DFT results

a dielectric-dependent hybrid+SOC gives β-Al0.5In0.25Ga1.25O3/β-Al0.75Ga1.25O3 on β-Al0.75Ga1.25O3(001) (remark: this method failed a lab check: barrier for holes) a hole barrier from the first layer into the second of 0.161 eV.
DFT (r2SCAN) predicts that WMnRuGa [F-43m] has a reflectance (450 nm) of 60 %, a reflectance (550 nm) of 65 %, a reflectance (633 nm) of 59 % and a reflectance (650 nm) of 59 %.
hybrid DFT (HSE06) gives rutile MoO2 [P42/mnm] a calculated gap of one spin of 4.23 eV.
DFT (r2SCAN) predicts that LaPt2Zn [R-3m] has an electrons per atom (filled shells, La 5d) of 2.1, a band centre from the Fermi level (filled shells, La 5d) of -2.77 eV, an electrons per atom (filled shells, La 4f) of 0.2, a band centre from the Fermi level (filled shells, La 4f) of -2.13 eV, an electrons per atom (filled shells, Pt 5d) of 9.1 and a band centre from the Fermi level (filled shells, Pt 5d) of -3.06 eV.